PtPd3In4 (R3), neutral Pd-on-In antisite (next to 6 In, 6 Pd and 1 Pt), 32-atom cell
functional: r2SCAN
mean outward shift of the defect site's first shell of neighbours: -0.022 Å
largest shift of a host atom: 0.187 Å

VFe2Si (Fm-3m), at 7.5 GPa
functional: OFR2
density of states within about 0.2 eV of the Fermi level: 0.886 states/eV per atom
mean Fermi velocity: 1.607 10⁵ m/s
spin polarisation near the Fermi level: 87.22 %
largest spin moment on one atom: 0.509 μB